Computed values

## triclinic CaMgP2Te3Se3 (P1)
rev-vdW-DF2 results
conventional cell volume (10 atoms): 283.7 Å³
volume per atom: 28.37 Å³